First-principles data

Task: estimate the r²SCAN result for Nb₂Mn₃Al in Cmmm (remark: another spin order may be lower).
Answer: total spin moment 5.83 μB/formula unit